Computed values

Crystal; Symmetry; Case; Functional; Remark; Result
Ba2YbIrO6; #225; absolute temperature 600 K; r²SCAN; -; "lattice thermal conductivity (kL) 3.2 W/(m K); kL (no isotope scattering) 3.2 W/(m K); κ_lat (grain size 100 nm) 2.7 W/(m K); lattice heat diffusivity 1.1 mm²/s; volumetric specific heat at constant volume 2.75 MJ/(m³ K); heat-capacity-weighted relative anharmonic linewidth (% of phonon frequency) 3.5"
teepleite (Na2[B(OH)4]Cl); -; absolute temperature 300 K; r²SCAN; -; "lattice thermal conductivity (kL) 2.9 W/(m K); kL (no isotope scattering) 3.0 W/(m K); κ_lat (grain size 100 nm) 2.6 W/(m K); lattice heat diffusivity 1.3 mm²/s; volumetric specific heat at constant volume 2.32 MJ/(m³ K)"
Y4GeTe4; C2/m; at 300 K; r²SCAN+rVV10; -; "κL,a 3.5 W/(m K); b-direction phonon thermal conductivity kph 6.3 W/(m K); κL along c 3.8 W/(m K)"
Sr6GaRu2O12; C2/m; at 600 K; r²SCAN; "metallic, and in good metals electrons carry most of the heat; the lattice part leaves out scattering by electrons, so may be too high"; "lattice thermal conductivity (kL) 1.9 W/(m K); kL (no isotope scattering) 1.9 W/(m K); κ_lat (grain size 100 nm) 1.7 W/(m K); lattice heat diffusivity 0.67 mm²/s; volumetric specific heat at constant volume 2.88 MJ/(m³ K); heat-capacity-weighted relative anharmonic linewidth (% of phonon frequency) 7.5"